Calculated properties

LiVCoGe (F-43m) by r2SCAN meta-GGA → volume of the conventional unit cell 189.3 Å³, number of atoms in the cell 16, volume per atom 11.83 Å³
CdRhNiIn (F-43m) by DFT-LDA → volume of the conventional unit cell (Z = 4) 241.0 Å³
Al2GeTe (I-42d) by HSE06 hybrid DFT → volume of the conventional unit cell (Z = 4) 428.5 Å³
Be3Hg2ZnTe6 (P3m1) by SevenNet-l3i5+D3(BJ) (machine-learned potential) → volume of the conventional unit cell 326.1 Å³, number of formula units Z 1
CrCo3 (Pm-3m) by DFT (PBEsol) (remark: doubtful) → volume of the conventional unit cell 40.83 Å³, number of atoms in the cell 4, volume per atom 10.21 Å³
SO2 (Fm-3m) by r2SCAN+D3(BJ) → volume of the conventional unit cell (12 atoms) 114.9 Å³, volume per atom 9.573 Å³
Al5P2As3 (Cm) by PET-OMAD-S (machine-learned potential) → volume of the conventional unit cell 437.2 Å³, number of formula units Z 2
RaAl2H6 (R3m) by r2SCAN+SOC → volume of the conventional unit cell (hexagonal axes) 491.8 Å³, number of formula units Z 3
TaRu5Al4 (P4/mmm) by BLYP → volume of the conventional unit cell (10 atoms) 148.2 Å³
SrPt2Al9 (P6/mmm) by DFT (PBEsol) → volume of the conventional unit cell 228.5 Å³, number of atoms in the cell 12, volume per atom 19.04 Å³
Ni2Ge (P63/mmc) by DFT (PBEsol) → volume of the conventional unit cell 68.47 Å³, number of atoms in the cell 6
SbN2S2 (C2/m) by DFT-LDA → volume of the conventional unit cell 212.6 Å³, number of atoms in the cell 10